DFT results

According to r²SCAN, RbNa(O₂)₂ [#2] has a n(Rb 4p) per atom summed over filled states of 6.0, an occupied Rb 4p band center relative to the valence band maximum of -10.63 eV, a n(O 2p) per atom summed over filled states of 4.3 and an occupied O 2p band center relative to the valence band maximum of -4.46 eV.

According to r²SCAN, Li₂(OH)At [#62] has a n(O 2p) per atom summed over filled states of 5.3, an occupied O 2p band center relative to the valence band maximum of -3.10 eV, a n(H 1s) per atom summed over filled states of 0.3, an occupied H 1s band center relative to the valence band maximum of -5.63 eV, a n(At 6p) per atom summed over filled states of 5.6 and an occupied At 6p band center relative to the valence band maximum of -0.72 eV.

According to r²SCAN, Tl₂U₃HfO₁₂ [#166] has a n(Tl 6s) per atom summed over filled states of 1.9, an occupied Tl 6s band center relative to the valence band maximum of -3.01 eV, a n(Tl 6p) per atom summed over filled states of 0.3, an occupied Tl 6p band center relative to the valence band maximum of -2.28 eV, a n(U 6d) per atom summed over filled states of 1.7 and an occupied U 6d band center relative to the valence band maximum of -3.23 eV.

According to r²SCAN+rVV10, PbCdIn₂I₆ [#146] has a n(Pb 6s) per atom summed over filled states of 2.0, an occupied Pb 6s band center relative to the valence band maximum of -7.30 eV, a n(Pb 6p) per atom summed over filled states of 1.6, a n(Cd 4d) per atom summed over filled states of 10, an occupied Cd 4d band center relative to the valence band maximum of -8.39 eV and a n(In 5s) per atom summed over filled states of 2.0.

At the r²SCAN level, Zr5CSb3 [P63/mcm] shows a n(Sb 5p) per atom summed over filled states of 3.5 and a barycentre of the filled part of the Sb 5p band referenced to the Fermi energy of -4.05 eV.

According to r²SCAN+U, Na₃LaMn₃O₃(AsO₄)₃ [#176] has a n(La 5d) per atom summed over filled states of 1.1, an occupied La 5d band center relative to the valence band maximum of -4.19 eV, a n(La 4f) per atom summed over filled states of 0.2, an occupied La 4f band center relative to the valence band maximum of -3.14 eV, a n(Mn 3d) per atom summed over filled states of 4.9 and an occupied Mn 3d band center relative to the valence band maximum of -3.59 eV.

According to r²SCAN, Na₄IrSbO₆ [#5] has a n(Ir 5d) per atom summed over filled states of 7.2, an occupied Ir 5d band center relative to the valence band maximum of -2.06 eV, a n(Sb 5s) per atom summed over filled states of 0.8, an occupied Sb 5s band center relative to the valence band maximum of -9.11 eV, a n(Sb 5p) per atom summed over filled states of 1.1 and an occupied Sb 5p band center relative to the valence band maximum of -6.13 eV.

According to r²SCAN+rVV10, ZnInBr₃ [#1] has a n(Zn 3d) per atom summed over filled states of 10, an occupied Zn 3d band center relative to the valence band maximum of -6.32 eV, a n(In 5s) per atom summed over filled states of 2.0, an occupied In 5s band center relative to the valence band maximum of -2.20 eV, a n(In 5p) per atom summed over filled states of 0.8 and a n(Br 4p) per atom summed over filled states of 5.5.